1. NaTa3O8 in Ibam, C(O), Wyckoff position 16k (0.19, 0.36, 0.3), at the defect's most favourable chemical potential limit: r2SCAN with HSE06 band edges (remark: further charges may be stable) formation energy E_f of the defect with charge -2 for a Fermi level at the top of the valence band 10.44 eV
2. CuNi2Ti3(PO4)6 in P1: r2SCAN+U elastic constant C11 205 GPa, elastic constant C12 115 GPa, elastic constant C13 89.9 GPa, elastic constant C22 201 GPa, elastic constant C23 114 GPa, elastic constant C33 223 GPa
3. BaPd4O8 in R-3m, lattice parameters set to BaNi4O8 values: hybrid DFT (HSE06) (remark: doubtful: a missing or small moment may come from starting with too little spin, or none) calculated band gap 0.00 eV
4. Zn4Se3S in R3m, Se(Zn), 3a site (0, 0, 0), most favorable growth conditions for the defect: r2SCAN with HSE06 band edges (remark: further charges may be stable) formation energy E_f of the defect with charge +2 for a Fermi level at the top of the valence band 1.23 eV, formation energy E_f of the defect with charge +1 for a Fermi level at the top of the valence band 1.40 eV, formation energy E_f of the defect with charge 0 for a Fermi level at the top of the valence band 1.95 eV, formation energy E_f of the defect with charge -1 for a Fermi level at the top of the valence band 3.68 eV, formation energy E_f of the defect with charge -2 for a Fermi level at the top of the valence band 5.33 eV
5. SrNiAl2 in Cmcm: DFT-PBEsol incompressibility 59 GPa
6. ZrRhCu in Cmcm: DFT (r2SCAN) modulus of elasticity in shear 53.2 GPa, Young's modulus (Y) 144 GPa, Poisson's ratio 0.36, theoretical density 8.86 g/cm3, bulk modulus (K) 168 GPa, universal anisotropy index A^U 0.32
7. antiperovskite Mn4N, T = 600 K: DFT (r2SCAN) median MFP of heat-carrying phonons 13 nm, median velocity of the phonons responsible for heat conduction 2.7 km/s, median relaxation time τ of the heat carriers 6.4 ps
8. Na5LuW4O16 in I41/a: DFT (r2SCAN) incompressibility 58 GPa
9. AgIn3Sb2Te2 in P-4m2: HSE06 with spin–orbit coupling intrinsic conductivity normalised by the relaxation time τ at room temperature 0.0046 ×10¹⁸ per Ω m s, intrinsic conductivity normalised by the relaxation time τ at 600 K 0.16 ×10¹⁸ per Ω m s, intrinsic conductivity normalised by the relaxation time τ at 900 K 0.62 ×10¹⁸ per Ω m s
10. Sr5Sn3 in I4/mcm, holes: HSE06 with spin–orbit coupling maximum PF/τ at room temperature 4.8 ×10¹⁰ W/(m K² s), maximum PF/τ at 600 K 4.9 ×10¹⁰ W/(m K² s), maximum PF/τ at 900 K 2.1 ×10¹⁰ W/(m K² s)
11. La3AgSnS7 in P63: HSE06+D3 magnetic moment per atom 0.00 Bohr magnetons per atom
12. GaAs, Vac(As)-In(Ga) complex: hybrid DFT (HSE06) (remark: v_As can rearrange into a lower defect) association energy for Fermi level at the valence band maximum (energy cost of separating the pair) 0.48 eV, association energy for Fermi level in the middle of the gap (energy cost of separating the pair) 0.62 eV, association energy for Fermi level at the conduction band minimum (energy cost of separating the pair) 0.55 eV, association energy for neutral defects (energy cost of separating the pair) 0.73 eV
13. Ti2Pd3Cu3 in R32: DFT (r2SCAN) modulus of the palladium nuclear quadrupole coupling e²Qq/h 61.8 MHz, highest Pd NQR frequency 17.0 MHz, copper electric field gradient (Vzz) -4.05 ×10²¹ V/m², electric field gradient asymmetry η at the copper nucleus 0.24, modulus of the copper nuclear quadrupole coupling e²Qq/h 21.5 MHz, highest Cu NQR frequency 10.9 MHz
14. NaCaCeBr6 in P-31c: r2SCAN+U dNN(Ca–Br) 2.90 Å, dNN(Ce–Br) 2.93 Å, dNN(Na–Br) 3.04 Å
15. NiGeP3 in Cc: DFT (r2SCAN) atomic volume 16.0 Å3/atom
16. Li6NiCo(CO3)2(PO4)2 in Pm: r2SCAN+U magnetic moment per atom 0.00 Bohr magnetons per atom